Computed values

Within PBE0, IrCuS4 (space group P2/m) is found to have a unit cell volume (Z = 1) of 106.5 Å³.

gallium antimonide was studied in r²SCAN, where its unit cell volume (8 atoms) equals 230.5 Å³ and its volume per atom equals 28.81 Å³.

Within PET-OMAD-S (machine-learned potential), TiMo5 (space group P2/m) is found to have a unit cell volume of 91.76 Å³ and a number of formula units Z of 1.

Within r²SCAN+U, LiNi5CoO8 (space group Immm) is found to have a cell volume V (30 atoms) of 277.8 Å³.

InAsTe (space group Pnma) was studied in r²SCAN+rVV10, where its unit cell volume equals 364.4 Å³, its number of formula units Z equals 4 and its volume per atom equals 30.37 Å³.

Within r²SCAN, MgZn5O6 (space group P31m) is found to have a unit-cell volume (Z = 1) of 142.4 Å³.

Within r²SCAN, Ca2Hf2N3 (space group R-3m) is found to have a unit cell volume (hexagonal axes, 21 atoms) of 319.8 Å³ and a volume per atom of 15.23 Å³.

Within GGA-PBEsol, TaCo2 (space group Fd-3m) is found to have a unit cell volume of 292.2 Å³ and a number of atoms in the cell of 24.